{"formula": "Ni₃Au", "sg": "No. 12", "xc": "TM", "remark": "doubtful: it includes the strain energy of another functional's geometry", "heat of formation [eV/atom]": 0.1}
{"formula": "full-Heusler MgPd₂Sb", "xc": "r²SCAN", "resistivity temperature coefficient α at 300 K [% per K]": 0.34, "77 K resistivity [uOhm cm]": 6.8, "8 nm wire resistivity at 300 K along the best of three axes [uOhm cm]": 47, "current-weighted electron mean free path at 300 K [nm]": 4.8, "Drude momentum relaxation time at 300 K [fs]": 4.8, "electronic thermal conductivity LσT at 300 K (Wiedemann–Franz) [W/(m K)]": 25}
{"formula": "Ti3Zn2Ga", "sg": "Cmmm", "xc": "r²SCAN", "g(E_F) [per eV per atom]": 0.43}
{"formula": "ordered Cd₀.₂Mg₀.₆Zn₀.₂S₀.₄Te₀.₆", "sg": "No. 8", "case": "(001) biaxial strain, ε = -2.4%", "xc": "r²SCAN", "remark": "without LO-TO splitting", "highest optical phonon frequency at Γ [1/cm]": 356}
{"formula": "Ge2Ta2O7", "sg": "Cmc21", "xc": "r²SCAN", "volume per atom [Å³/atom]": 13}
{"formula": "Sn₂GeSe₃", "sg": "No. 71", "xc": "r²SCAN+rVV10", "elastic tensor component C44 [GPa]": 16.5, "elastic tensor component C55 [GPa]": 73.4, "elastic tensor component C66 [GPa]": 22.2}
{"formula": "TaV₂C", "sg": "No. 139", "xc": "r²SCAN", "incompressibility [GPa]": 250}
{"formula": "P213 OsSi(100) on P-4m2 HgCdTe2(001) [zincblende (100)]", "xc": "r²SCAN+rVV10 with HSE06 band edges", "conduction band lineup (OsSi measured from HgCdTe₂) [eV]": 0.707}